Simulation summary

Hf3V2C3N2 in I4/mmm was studied in HSE06, where its volume of the unit cell equals 216.8 Å³ and its number of atoms in the cell equals 20. Mo2STe3 in Pm was studied in r2SCAN+rVV10, where its volume of the unit cell equals 146.1 Å³, its number of formula units Z equals 1 and its volume per atom equals 24.35 Å³. TiSnS₂Se₂ in P3̄m1 was studied in HSE06+D3, where its volume of the unit cell (Z = 2) equals 276.6 Å³. Au₂In₂SnSb in R3m was studied in r2SCAN+SOC, where its volume of the unit cell (hexagonal axes, Z = 3) equals 443.5 Å³. BaCaBiBr in R3̄m was studied in PET-OMAD-S (machine-learned potential), where its volume of the unit cell (hexagonal axes) equals 921.9 Å³, its number of formula units Z equals 6 and its volume per atom equals 38.41 Å³. FeMoCo₁₆ in C2/m was studied in r²SCAN, where its volume of the unit cell (36 atoms) equals 400.6 Å³. ordered Zr₀.₅Ti₀.₅N in P4/mmm was studied in PBE, where its volume of the unit cell (4 atoms) equals 43.99 Å³ and its volume per atom equals 11.00 Å³. Within r²SCAN, InSb₂Se₄Br in C2/m is found to have a volume of the unit cell (Z = 4) of 921.0 Å³. Within MACE-MPA-0 (machine-learned potential), ditantalum pentoxide (Ta₂O₅) in Pbam is found to have a volume of the unit cell (Z = 2) of 243.2 Å³. Within PBEsol, KNa₂Au₃AsP in R3m is found to have a volume of the unit cell (hexagonal axes, 24 atoms) of 553.2 Å³. LuInO3 in R-3 was studied in r²SCAN, where its volume of the unit cell (hexagonal axes) equals 398.6 Å³, its number of formula units Z equals 6 and its volume per atom equals 13.29 Å³. In₃AuSn in Cm was studied in PET-MAD-S 1.6 (machine-learned potential), where its volume of the unit cell (Z = 2) equals 245.8 Å³. Within PBEsol, YGaP2 in P3m1 is found to have a volume of the unit cell of 100.5 Å³ and a number of atoms in the cell of 4. Cu₂IrAg in P4/mmm was studied in PBEsol, where its volume of the unit cell equals 53.00 Å³ and its number of atoms in the cell equals 4. Within N12, mercury(II) selenide (HgSe) in R3m is found to have a volume of the unit cell (hexagonal axes) of 532.9 Å³ and a number of formula units Z of 9. Within LDA, Tl₃Pb in P6₃/mmc is found to have a volume of the unit cell (8 atoms) of 219.7 Å³.